At the r2SCAN+rVV10 level, C<sub>6</sub>H<sub>8</sub>ClNO [P2<sub>1</sub>/c] shows a main component V<sub>zz</sub> of the EFG tensor at O of 16.4 ×10²¹ V/m², an oxygen electric field gradient (EFG) asymmetry parameter of 0.94, an O quadrupolar coupling magnitude of 10.2 MHz, a highest zero-field quadrupole resonance frequency of the O nuclei of 2.71 MHz, a main component V<sub>zz</sub> of the EFG tensor at N of 2.13 ×10²¹ V/m² and a nitrogen electric field gradient (EFG) asymmetry parameter of 0.17.
At the r2SCAN+rVV10 level, AgTeBr4 [Cccm] shows a main component V<sub>zz</sub> of the EFG tensor at Ag of 1.09 ×10²¹ V/m², a silver electric field gradient (EFG) asymmetry parameter of 0.05, a main component V<sub>zz</sub> of the EFG tensor at Te of 39.7 ×10²¹ V/m² and a tellurium electric field gradient (EFG) asymmetry parameter of 0.03.
At the r2SCAN+rVV10 level, Cs1 S4 Tl1 Y2 [P-6m2] shows a main component V<sub>zz</sub> of the EFG tensor at Y of 2.05 ×10²¹ V/m² and an yttrium electric field gradient (EFG) asymmetry parameter of 0.00.
According to r²SCAN, Cu1 Ga2 Pd3 [Ibam] has a main component V<sub>zz</sub> of the EFG tensor at Cu of -3.11 ×10²¹ V/m², a copper electric field gradient (EFG) asymmetry parameter of 0.19, a Cu quadrupolar coupling magnitude of 16.5 MHz, a highest zero-field quadrupole resonance frequency of the Cu nuclei of 8.32 MHz, a main component V<sub>zz</sub> of the EFG tensor at Ga of -5.15 ×10²¹ V/m² and a gallium electric field gradient (EFG) asymmetry parameter of 0.08.
According to r²SCAN, P1 Si1 Ti4 [P4/mcc] has a main component V<sub>zz</sub> of the EFG tensor at Ti of 0.99 ×10²¹ V/m², a titanium electric field gradient (EFG) asymmetry parameter of 0.38, a Ti quadrupolar coupling magnitude of 5.92 MHz, a highest zero-field quadrupole resonance frequency of the Ti nuclei of 1.25 MHz, a main component V<sub>zz</sub> of the EFG tensor at Si of 3.80 ×10²¹ V/m² and a silicon electric field gradient (EFG) asymmetry parameter of 0.00.
At the r²SCAN level, O1 Ta1 [Pm-3m] shows a main component V<sub>zz</sub> of the EFG tensor at Ta of -31.9 ×10²¹ V/m², a tantalum electric field gradient (EFG) asymmetry parameter of 0.00, a Ta quadrupolar coupling magnitude of 2445 MHz, a highest zero-field quadrupole resonance frequency of the Ta nuclei of 524 MHz, a main component V<sub>zz</sub> of the EFG tensor at O of -1.98 ×10²¹ V/m² and an oxygen electric field gradient (EFG) asymmetry parameter of 0.00.
At the r²SCAN level, TbPdSb2 [P4/nmm] shows a main component V<sub>zz</sub> of the EFG tensor at Pd of 3.11 ×10²¹ V/m², a palladium electric field gradient (EFG) asymmetry parameter of 0.00, a Pd quadrupolar coupling magnitude of 49.6 MHz and a highest zero-field quadrupole resonance frequency of the Pd nuclei of 14.9 MHz.
At the r²SCAN level, Zr13Co2 [P-1] shows a main component V<sub>zz</sub> of the EFG tensor at Co of 6.66 ×10²¹ V/m², a cobalt electric field gradient (EFG) asymmetry parameter of 0.61, a Co quadrupolar coupling magnitude of 67.6 MHz and a highest zero-field quadrupole resonance frequency of the Co nuclei of 13.9 MHz.
According to r²SCAN, Cu6 Ga2 Zn1 [C2/m] has a main component V<sub>zz</sub> of the EFG tensor at Zn of -1.15 ×10²¹ V/m², a zinc electric field gradient (EFG) asymmetry parameter of 0.58, a Zn quadrupolar coupling magnitude of 3.39 MHz, a highest zero-field quadrupole resonance frequency of the Zn nuclei of 0.963 MHz, a main component V<sub>zz</sub> of the EFG tensor at Ga of -0.23 ×10²¹ V/m² and a gallium electric field gradient (EFG) asymmetry parameter of 0.08.
At the r²SCAN level, Au1 Fr1 [Cmcm] shows a main component V<sub>zz</sub> of the EFG tensor at Fr of -9.30 ×10²¹ V/m² and a francium electric field gradient (EFG) asymmetry parameter of 0.52.
According to r²SCAN, Al1 Ga7 Sr2 [P-4m2] has a main component V<sub>zz</sub> of the EFG tensor at Sr of 1.96 ×10²¹ V/m², a strontium electric field gradient (EFG) asymmetry parameter of 0.26, a Sr quadrupolar coupling magnitude of 14.4 MHz, a highest zero-field quadrupole resonance frequency of the Sr nuclei of 2.39 MHz, a main component V<sub>zz</sub> of the EFG tensor at Al of -2.05 ×10²¹ V/m² and an aluminum electric field gradient (EFG) asymmetry parameter of 0.00.
At the r2SCAN+rVV10 level, Ga2ZrF6 [C2/m] shows a main component V<sub>zz</sub> of the EFG tensor at Ga of -5.98 ×10²¹ V/m², a gallium electric field gradient (EFG) asymmetry parameter of 0.23, a Ga quadrupolar coupling magnitude of 24.7 MHz, a highest zero-field quadrupole resonance frequency of the Ga nuclei of 12.5 MHz, a main component V<sub>zz</sub> of the EFG tensor at Zr of -1.65 ×10²¹ V/m² and a zirconium electric field gradient (EFG) asymmetry parameter of 0.83.
At the r²SCAN level, Y2Co4Ge3P [P4mm] shows a main component V<sub>zz</sub> of the EFG tensor at P of 4.98 ×10²¹ V/m² and a phosphorus electric field gradient (EFG) asymmetry parameter of 0.00.
At the r²SCAN level, B2 Rh2 Sc1 [I4/mmm] shows a main component V<sub>zz</sub> of the EFG tensor at B of -0.35 ×10²¹ V/m², a boron electric field gradient (EFG) asymmetry parameter of 0.00, a B quadrupolar coupling magnitude of 0.347 MHz and a highest zero-field quadrupole resonance frequency of the B nuclei of 0.174 MHz.
According to r2SCAN+rVV10, As3 Eu3 O1 Ta1 [Pnma] has a main component V<sub>zz</sub> of the EFG tensor at Ta of -14.4 ×10²¹ V/m², a tantalum electric field gradient (EFG) asymmetry parameter of 0.84, a Ta quadrupolar coupling magnitude of 1102 MHz, a highest zero-field quadrupole resonance frequency of the Ta nuclei of 218 MHz, a main component V<sub>zz</sub> of the EFG tensor at O of -0.18 ×10²¹ V/m² and an oxygen electric field gradient (EFG) asymmetry parameter of 0.86.
According to r²SCAN, B2 Ca1 Ir1 O6 [R-3] has a main component V<sub>zz</sub> of the EFG tensor at Ca of -2.89 ×10²¹ V/m², a calcium electric field gradient (EFG) asymmetry parameter of 0.02, a Ca quadrupolar coupling magnitude of 2.85 MHz, a highest zero-field quadrupole resonance frequency of the Ca nuclei of 0.610 MHz and a boron electric field gradient (EFG) asymmetry parameter of 0.01.